| formula | symmetry | theory | remark | result | measured |
|---|---|---|---|---|---|
| RbNdGeS4 | P21/m | r²SCAN+rVV10 | 4f levels left out | energy above the hull (EAH) 0.0 meV atom⁻¹; crystallographic density D_x 3.85 g/cm^3 | - |
| Cs3 I6 In1 Na2 | C2/m, monoclinic | r²SCAN+rVV10 | - | energy above the hull (EAH) 62 meV atom⁻¹; cohesive energy (E_coh) 2.75 eV/atom; crystallographic density D_x 4.07 g/cm^3; formation enthalpy with spin-orbit coupling -1.403 eV/atom | - |
| Ag2 Ba1 S1 Se3 Sn1 | P1, triclinic | r²SCAN+rVV10 | - | energy above the hull (EAH) 4 meV atom⁻¹; cohesive energy (E_coh) 3.78 eV/atom; crystallographic density D_x 5.69 g/cm^3; formation enthalpy with spin-orbit coupling -0.875 eV/atom | - |
| Au2 Cs3 O4 | C2, monoclinic | r2SCAN | - | energy above the hull (EAH) 0.0 meV atom⁻¹; cohesive energy (E_coh) 3.24 eV/atom; crystallographic density D_x 6.60 g/cm^3; formation enthalpy with spin-orbit coupling -1.002 eV/atom | - |
| Sr2GeBr6 | P21/c | r²SCAN+rVV10 | - | energy above the hull (EAH) 11 meV atom⁻¹; cohesive energy (E_coh) 3.66 eV/atom; crystallographic density D_x 4.42 g/cm^3 | - |
| hcp Cs | - | r2SCAN | - | energy above the hull (EAH) 0.0 meV atom⁻¹; cohesive energy (E_coh) 0.68 eV/atom; crystallographic density D_x 1.77 g/cm^3 | Cs (Im-3m): cohesive energy 76.5 kJ/mol, or 0.793 eV per atom (enthalpy of atomisation), density 1.87 g/cm³ (given as relative density) |
| NiAu2(CN)8·8H2O | P-1, triclinic | r²SCAN+rVV10 | - | energy above the hull (EAH) 294 meV atom⁻¹; cohesive energy (E_coh) 4.38 eV/atom; crystallographic density D_x 2.67 g/cm^3; formation enthalpy with spin-orbit coupling -0.363 eV/atom | - |
| Cd2 Cu1 Ga1 S4 | Cm, monoclinic | r2SCAN | - | energy above the hull (EAH) 74 meV atom⁻¹; cohesive energy (E_coh) 3.27 eV/atom; crystallographic density D_x 4.62 g/cm^3 | - |
| C12H20N2O5 | P-1, triclinic | r²SCAN+rVV10 | - | energy above the hull (EAH) 154 meV atom⁻¹; cohesive energy (E_coh) 4.55 eV/atom; crystallographic density D_x 1.49 g/cm^3 | - |
| Ce1 F6 Na1 Rb1 | P-31c, trigonal | r2SCAN | - | energy above the hull (EAH) 65 meV atom⁻¹; cohesive energy (E_coh) 4.78 eV/atom; crystallographic density D_x 3.29 g/cm^3 | - |
| RbNaThBr6 | P-31c | r²SCAN+rVV10 | - | energy above the hull (EAH) 39 meV atom⁻¹; cohesive energy (E_coh) 3.84 eV/atom; crystallographic density D_x 3.94 g/cm^3; formation enthalpy with spin-orbit coupling -1.928 eV/atom | - |
| Ca1 F4 K1 Rb1 | I4mm, tetragonal | r2SCAN | - | energy above the hull (EAH) 33 meV atom⁻¹; cohesive energy (E_coh) 4.49 eV/atom; crystallographic density D_x 3.01 g/cm^3 | - |